Calculations on AlGeTe3 [P-31m] with rVV10 yield a lowest optical-branch frequency at the BZ center (negative for an imaginary mode) of 52.56 cm^-1.
With DFT-PBEsol, we obtain for intermetallic Ta5Ni [C2/m] a lowest optical-branch frequency at the BZ center (negative for an imaginary mode) of 101.4 cm^-1.